First-principles data

With r²SCAN+rVV10, we obtain for tetragonal La₄SiTe₃ in I4/mmm a lanthanum 5d occupation number per atom of 2.1, a lanthanum 4f occupation number per atom of 0.2, a La 4f-band center vs. EF (occupied states) of -2.06 eV, a silicon 3p occupation number per atom of 3.1, a Si 3p-band center vs. EF (occupied states) of -1.49 eV and a tellurium 5s occupation number per atom of 1.6.
With a learned potential, Reuss's bound at 300 K, on a structure that the potential relaxed and DFT didn't, we obtain for tetragonal Y₂GeS in I4₁/amd a MLFF Reuss bound on the bulk modulus at T = 300 K of 78.8 GPa.
Calculations on monoclinic BS₂ in P2₁/c with HSE06+D3(BJ) yield a computed largest Eg near the Fermi energy of 3.207 eV and a computed energy of the lowest unoccupied state relative to the highest occupied state of 3.207 eV.
Calculations on Ba2Y2O5 in Ima2 with DFT-PBEsol yield an E_form of -3.16 eV per atom.
Calculations on hexagonal LaMgGa(10-10) surface in P-62m (La termination above Ga) with DFT-r2SCAN yield a shift of the outer La atoms toward the vacuum, relative to the slab midplane of -0.12 Å.
Calculations on tetragonal VTiRh₆ in P4/mmm with optB86b-vdW yield a mean atomic volume of 13.7 A^3/atom.
Calculations on the lanthanum–titanium complex (La(Hf)–Ti(Hf)) in HfZrO₄ in Pc (alloy with ordered site occupancy) with DFT-HSE06 (remark: the host may rearrange around La_Hf–Ti_Hf(+1)) yield an E(+/0) - E_VBM of 0.60 eV and an E_CBM - E(+/0) of 4.98 eV.
Calculations on tetragonal Ca₅Se₄Te in I4/m with DFT-r2SCAN yield a softest optical mode frequency at q = 0 (negative if unstable) of 79.47 cm⁻¹, a directionally averaged lattice thermal conductivity κL at 300 K of 7.227 W m⁻¹ K⁻¹, a phonon thermal conductivity κph in the plane normal to c at 300 K of 6.911 W m⁻¹ K⁻¹, a phonon thermal conductivity along the c-axis at 300 K of 7.860 W m⁻¹ K⁻¹ and a direction-averaged lattice contribution to the thermal conductivity at 300 K with every element isotopically pure of 7.558 W m⁻¹ K⁻¹.
With r²SCAN+U, we obtain for BiVO3 in P21/c a K/G of 2.49, a longitudinal sound velocity of 5.68 km s⁻¹, a transverse sound velocity of 2.91 km s⁻¹, a mean sound velocity vm of 3.26 km s⁻¹, a Debye temperature (ΘD) of 423 K and a minimum lattice thermal conductivity of 1.2 W m⁻¹ K⁻¹.
With r²SCAN+DMFT at 600 K, paramagnetic, we obtain for rhombohedral GaVO₂ in R-3m a maximum instantaneous local moment along a single axis (DMFT) of 2.00 Bohr magnetons, a largest long-lived local moment of the paramagnet along a single axis from dynamical mean-field theory of 1.47 Bohr magnetons and a gap in the paramagnetic DMFT spectral function of 0.0 eV.
Calculations on monoclinic Rb₃CoRh₂S₆ in C2/m with DFT-r2SCAN yield a me* at 2° from a of 0.46 mₑ, an effective mass of electrons along the crystallographic b axis of 0.49 mₑ and an electron effective mass at 2° from the normal to the ab plane of 0.94 mₑ.
With r²SCAN+rVV10, we obtain for orthorhombic Cu₂GeTe₃ in Imm2 (at T = 300 K) a size of cubic forces relative to harmonic forces in per cent for classical thermal motion of 22, a percentage contribution of four-phonon processes to the scattering of heat-carrying phonons of 15 and a percentage contribution of tunneling to thermal conductivity of 1.